Simulation summary

formula, system, theory, remark, "electron potential energy step due to the dopant, SiO2 side minus Si side [eV]"
"In in place of Si at the interface of SiO2 on Si(001), abrupt model", 1.69×10¹⁴ per cm², HSE06, includes band bending; an idealized interface; this method failed its lab check, 0.16